Fe2PtPdSiGe (P4mm, No. 99) by PBEsol+DMFT → electronic heat capacity coefficient γ 158.94 mJ/(mol K²)